## Ir2P in Fm-3m, no. 225
r²SCAN results
unit cell volume: 171.7 Å³
number of formula units Z: 4